Computed values

zinc-blende gallium mononitride (F-43m), carriers: holes, per-atom: 0.05; r2SCAN; superconducting temperature with 0.05 holes per atom in r2SCAN 0.0 K; superconducting temperature by anisotropic theory with 0.05 holes per atom in r2SCAN 0.0 K; electron-phonon coupling λ with 0.05 holes per atom in r2SCAN 0.16; logarithmic mean energy of the phonons that couple with 0.05 holes per atom in r2SCAN 36.8 meV